Ba4In3Ge (Pmm2) by r²SCAN → Fermi-level DOS projected onto Ba 5d orbitals (per eV per Ba atom) 0.17, Fermi-level DOS projected onto In 5s orbitals (per eV per In atom) 0.010, Fermi-level DOS projected onto In 5p orbitals (per eV per In atom) 0.26, Fermi-level DOS projected onto Ge 4s orbitals (per eV per Ge atom) 0.005, Fermi-level DOS projected onto Ge 4p orbitals (per eV per Ge atom) 0.073
ZrNiRh2 (P4/mmm) by r²SCAN → Fermi-level DOS projected onto Zr 4d orbitals (per eV per Zr atom) 0.42, Fermi-level DOS projected onto Ni 3d orbitals (per eV per Ni atom) 0.62, Fermi-level DOS projected onto Rh 4d orbitals (per eV per Rh atom) 0.63
Sc2Ru5GeB2 (P4/mbm) by r²SCAN → Fermi-level DOS projected onto Sc 3d orbitals (per eV per Sc atom) 0.38, Fermi-level DOS projected onto Ru 4d orbitals (per eV per Ru atom) 1.15, Fermi-level DOS projected onto Ge 4s orbitals (per eV per Ge atom) 0.012, Fermi-level DOS projected onto Ge 4p orbitals (per eV per Ge atom) 0.17, Fermi-level DOS projected onto B 2p orbitals (per eV per B atom) 0.15
NiPd (Cmcm) by r²SCAN → Fermi-level DOS projected onto Ni 3d orbitals (per eV per Ni atom) 1.53, Fermi-level DOS projected onto Pd 4d orbitals (per eV per Pd atom) 0.85
YPd9Au2 (P4/mmm) by r²SCAN → Fermi-level DOS projected onto Y 4d orbitals (per eV per Y atom) 0.22, Fermi-level DOS projected onto Pd 4d orbitals (per eV per Pd atom) 1.05, Fermi-level DOS projected onto Au 5d orbitals (per eV per Au atom) 0.16
Ba5Au6 (Cmmm) by r²SCAN → Fermi-level DOS projected onto Ba 5d orbitals (per eV per Ba atom) 0.80, Fermi-level DOS projected onto Au 5d orbitals (per eV per Au atom) 0.035
Ti2PbC MAX phase by r²SCAN → Fermi-level DOS projected onto Ti 3d orbitals (per eV per Ti atom) 0.82, Fermi-level DOS projected onto Pb 6s orbitals (per eV per Pb atom) 0.043, Fermi-level DOS projected onto Pb 6p orbitals (per eV per Pb atom) 0.25, Fermi-level DOS projected onto C 2p orbitals (per eV per C atom) 0.050
HfTi2InC (P4/mmm) by r²SCAN → Fermi-level DOS projected onto Hf 5d orbitals (per eV per Hf atom) 0.55, Fermi-level DOS projected onto Ti 3d orbitals (per eV per Ti atom) 0.92, Fermi-level DOS projected onto In 5s orbitals (per eV per In atom) 0.003, Fermi-level DOS projected onto In 5p orbitals (per eV per In atom) 0.048, Fermi-level DOS projected onto C 2p orbitals (per eV per C atom) 0.044
HfMnGa5 (P4/mmm) by r²SCAN → Fermi-level DOS projected onto Hf 5d orbitals (per eV per Hf atom) 0.45, Fermi-level DOS projected onto Mn 3d orbitals (per eV per Mn atom) 0.56, Fermi-level DOS projected onto Ga 4s orbitals (per eV per Ga atom) 0.028, Fermi-level DOS projected onto Ga 4p orbitals (per eV per Ga atom) 0.13
Ag2PO4 (P21/m) by r²SCAN → Fermi-level DOS projected onto Ag 4d orbitals (per eV per Ag atom) 0.41, Fermi-level DOS projected onto P 3p orbitals (per eV per P atom) 0.008, Fermi-level DOS projected onto O 2p orbitals (per eV per O atom) 0.22
V2NiAl (P4/mmm) by r²SCAN → Fermi-level DOS projected onto V 3d orbitals (per eV per V atom) 1.31, Fermi-level DOS projected onto Ni 3d orbitals (per eV per Ni atom) 0.92, Fermi-level DOS projected onto Al 3p orbitals (per eV per Al atom) 0.19
LaY2Te3 (Immm) by r2SCAN+rVV10 → Fermi-level DOS projected onto La 5d orbitals (per eV per La atom) 1.08, Fermi-level DOS projected onto La 4f orbitals (per eV per La atom) 0.23, Fermi-level DOS projected onto Y 4d orbitals (per eV per Y atom) 0.88, Fermi-level DOS projected onto Te 5s orbitals (per eV per Te atom) 0.009, Fermi-level DOS projected onto Te 5p orbitals (per eV per Te atom) 0.077
ScHfGe2 (Amm2) by r²SCAN → Fermi-level DOS projected onto Sc 3d orbitals (per eV per Sc atom) 0.53, Fermi-level DOS projected onto Hf 5d orbitals (per eV per Hf atom) 0.56, Fermi-level DOS projected onto Ge 4s orbitals (per eV per Ge atom) 0.007, Fermi-level DOS projected onto Ge 4p orbitals (per eV per Ge atom) 0.089
Sc3Pd5In (P63/mcm) by r²SCAN → Fermi-level DOS projected onto Sc 3d orbitals (per eV per Sc atom) 0.61, Fermi-level DOS projected onto Pd 4d orbitals (per eV per Pd atom) 0.13, Fermi-level DOS projected onto In 5s orbitals (per eV per In atom) 0.061, Fermi-level DOS projected onto In 5p orbitals (per eV per In atom) 0.39
PdAg4Sn (C2/m) by r²SCAN → Fermi-level DOS projected onto Pd 4d orbitals (per eV per Pd atom) 0.25, Fermi-level DOS projected onto Ag 4d orbitals (per eV per Ag atom) 0.053, Fermi-level DOS projected onto Sn 5s orbitals (per eV per Sn atom) 0.099, Fermi-level DOS projected onto Sn 5p orbitals (per eV per Sn atom) 0.59
ScPd6In5 (Cmmm) by r²SCAN → Fermi-level DOS projected onto Sc 3d orbitals (per eV per Sc atom) 0.58, Fermi-level DOS projected onto Pd 4d orbitals (per eV per Pd atom) 0.18, Fermi-level DOS projected onto In 5s orbitals (per eV per In atom) 0.070, Fermi-level DOS projected onto In 5p orbitals (per eV per In atom) 0.30
YNb2Co9 (R-3m) by r²SCAN → Fermi-level DOS projected onto Y 4d orbitals (per eV per Y atom) 0.56, Fermi-level DOS projected onto Nb 4d orbitals (per eV per Nb atom) 1.09, Fermi-level DOS projected onto Co 3d orbitals (per eV per Co atom) 1.10
Ti4BiN (Cmcm) by r²SCAN → Fermi-level DOS projected onto Ti 3d orbitals (per eV per Ti atom) 0.51, Fermi-level DOS projected onto Bi 6s orbitals (per eV per Bi atom) 0.011, Fermi-level DOS projected onto Bi 6p orbitals (per eV per Bi atom) 0.097, Fermi-level DOS projected onto N 2p orbitals (per eV per N atom) 0.037
Ti2Pd2Au3 (C2/m) by r²SCAN → Fermi-level DOS projected onto Ti 3d orbitals (per eV per Ti atom) 1.31, Fermi-level DOS projected onto Pd 4d orbitals (per eV per Pd atom) 0.15, Fermi-level DOS projected onto Au 5d orbitals (per eV per Au atom) 0.091
Ca3Ag4Sn2 (C2/m) by r²SCAN → Fermi-level DOS projected onto Ca 3d orbitals (per eV per Ca atom) 0.50, Fermi-level DOS projected onto Ag 4d orbitals (per eV per Ag atom) 0.066, Fermi-level DOS projected onto Sn 5s orbitals (per eV per Sn atom) 0.029, Fermi-level DOS projected onto Sn 5p orbitals (per eV per Sn atom) 0.97
Y3Rh2PtZn3 (P-62m) by r²SCAN → Fermi-level DOS projected onto Y 4d orbitals (per eV per Y atom) 0.81, Fermi-level DOS projected onto Rh 4d orbitals (per eV per Rh atom) 0.39, Fermi-level DOS projected onto Pt 5d orbitals (per eV per Pt atom) 0.15, Fermi-level DOS projected onto Zn 3d orbitals (per eV per Zn atom) 0.011
MgAg2Au2 (C2/m) by r²SCAN → Fermi-level DOS projected onto Ag 4d orbitals (per eV per Ag atom) 0.038, Fermi-level DOS projected onto Au 5d orbitals (per eV per Au atom) 0.057
Zr2IrPt (Pmc21) by r²SCAN → Fermi-level DOS projected onto Zr 4d orbitals (per eV per Zr atom) 1.01, Fermi-level DOS projected onto Ir 5d orbitals (per eV per Ir atom) 0.30, Fermi-level DOS projected onto Pt 5d orbitals (per eV per Pt atom) 0.16
TmNi4P2 (P42/mnm) by r²SCAN → Fermi-level DOS projected onto Tm 5d orbitals (per eV per Tm atom) 0.50, Fermi-level DOS projected onto Ni 3d orbitals (per eV per Ni atom) 0.81, Fermi-level DOS projected onto P 3p orbitals (per eV per P atom) 0.38